First-principles data

| crystal | space group | functional | result |
|---|---|---|---|
| tetragonal Ba2IrLaO6 | P42/m | r2SCAN | energy above hull 0.0 meV/atom; cohesive energy 5.75 eV/atom; density 7.40 g/cm³; formation energy with spin-orbit coupling -2.550 eV/atom |
| rhombohedral Cl6Cu2MnPb | R-3 | r²SCAN+U | energy above hull 50 meV/atom; density 4.12 g/cm³; formation energy with spin-orbit coupling -1.063 eV/atom |